According to r²SCAN, tetragonal LiCmCl4 (I41/a, no. 88) has a calculated band-gap energy of 3.83 eV.
At the HSE06+D3(BJ) level, orthorhombic C7H9N (Fdd2, no. 43) shows a calculated band-gap energy of 5.27 eV.
According to r²SCAN, monoclinic Ba2SiSb6 (P21/m, no. 11) has a calculated band-gap energy of 0.14 eV.
At the r2SCAN+rVV10 level, SrSnS2 (Pmn21) shows a K/μ of 1.79, a longitudinal speed of sound of 4.43 km/s, a transverse wave speed cT of 2.50 km/s, a vm of 2.79 km/s, a ΘD of 279 K and a minimum lattice thermal conductivity κ_min of 0.60 W m-1 K-1.